KScSnF6 (P3)
functional: HSE
theoretical bandgap energy: 5.78 eV

LaPtSbO6 (P312), (11-20) surface plane, 7.9-Å-thick slab
functional: r2SCAN+rVV10
theoretical bandgap energy: 1.11 eV

Mg2ZnN2 (I4/mmm)
functional: HSE
theoretical bandgap energy: 1.36 eV

Cs2Rb2IBr3 (Cm)
functional: DD-PBE0
theoretical bandgap energy: 6.53 eV

CuAl0.893B0.107Se2 (I-42d), random alloy
functional: HSE
theoretical bandgap energy: 2.30 eV

Ti2VO2(PO4)2 (P2_1/c)
functional: HSE
theoretical bandgap energy: 1.80 eV

B2 TaRu
functional: HSE
theoretical bandgap energy: 0.00 eV

LaYO3 (P-3m1)
functional: AM05
theoretical bandgap energy: 3.99 eV